AgHg2InTe3Se in Cm by PBEsol => conventional cell volume (Z = 2) 515.9 Å³, volume per atom 32.25 Å³
SrPtF6 in R-3m by r²SCAN => volume of the unit cell (hexagonal axes, 24 atoms) 319.0 Å³
SrPd2As2 in P4/nmm by MACE-MPA-0 (machine-learned potential) => volume of the unit cell (10 atoms) 203.9 Å³
InAlPAs in Pmm2 by PET-MAD-S 1.6+D3(BJ) (machine-learned potential) => unit cell volume 95.49 Å³, number of formula units Z 1
BaAl2Te4 in P4/nbm by r2SCAN+rVV10 => volume of the unit cell (14 atoms) 490.6 Å³
ordered Cd0.5Zn0.5S in P-4m2 by r²SCAN => unit cell volume 89.38 Å³, number of atoms in the cell 4, volume per atom 22.35 Å³
Sn4TeS3 in Pm by r²SCAN => unit cell volume 222.8 Å³, number of formula units Z 1
ZrVMo2N4 in P3m1 by PBEsol => cell volume V (8 atoms) 79.58 Å³
Ca2C12HF in P-6m2 by r²SCAN => volume of the unit cell (Z = 1) 162.9 Å³, volume per atom 10.18 Å³
K5PtAgO2 in P4/mmm by SevenNet-0 (machine-learned potential) => unit cell volume (Z = 1) 269.5 Å³
Al in Fm-3m by r²SCAN => unit cell volume 63.48 Å³, number of atoms in the cell 4
KPd4Se2 in Cmmm by r²SCAN => conventional cell volume 286.7 Å³, number of formula units Z 2, volume per atom 20.48 Å³